1. Al(001) on ZnF2(110) (rutile structure): r2SCAN+rVV10 with HSE06 band edges barrier height ΦBn 0.79 eV
2. 6H-SiC (0001) with an YIr2 overlayer: r2SCAN with HSE06 band edges (remark: this method failed its lab check) barrier height ΦBn 0.10 eV, barrier height ΦBp 2.81 eV
3. GaN covered by amorphous Ge0.9Tb0.1O1.95: r2SCAN with hybrid band edges (remark: a learned potential made the glass; this method failed a lab check: barrier for electrons; 4f levels left out) conduction-edge offset (insulator minus the semiconductor) 1.116 eV
4. RuAl (110) on top of CdF2 (110) (fluorite structure): r2SCAN+rVV10 with HSE06 band edges barrier height ΦBn 0.06 eV
5. 4H-SiC covered by amorphous TaO1.82N0.45: r2SCAN with hybrid band edges (remark: a learned potential made the glass; this method failed a lab check: barrier for electrons) conduction-edge offset (insulator minus the semiconductor) -0.0500 eV
6. InP (001) with an Yb3Si5 overlayer: r2SCAN with HSE06 band edges (remark: this method failed a lab check: a barrier's change between two contacts on one III–V crystal; this method failed a lab check: a barrier's change between two nitrides or other such compounds on Si or Ge) barrier height ΦBn 0.32 eV, barrier height ΦBp 1.01 eV
7. tetragonal YSi2 (103)/orthorhombic GeSe (100): r2SCAN+rVV10 with HSE06 band edges (remark: this method failed a lab check: a barrier's change between two metals on one substrate) barrier height ΦBn 0.66 eV, barrier height ΦBp 0.67 eV
8. InP covered by amorphous ZrO2: r2SCAN with hybrid band edges (remark: a learned potential made the glass; this method failed its lab check) conduction-edge offset (insulator minus the semiconductor) 2.071 eV, valence-edge offset (barrier for holes from the semiconductor into the insulator) 2.048 eV